{"formula": "N2 V3", "sg": "R3̄c", "xc": "MACE-MPA-0 (machine-learned potential)", "shear modulus (Hill average) [GPa]": 104.3, "Young's modulus (Hill average) [GPa]": 275.6, "elastic constant C11 [GPa]": 390.8, "elastic constant C12 [GPa]": 185.9, "elastic constant C13 [GPa]": 206.9, "elastic constant C33 [GPa]": 333.8}
{"formula": "Cl7 Cs3 Sr2", "sg": "I4/mmm", "xc": "r²SCAN+rVV10", "calculated band gap [eV]": 5.58}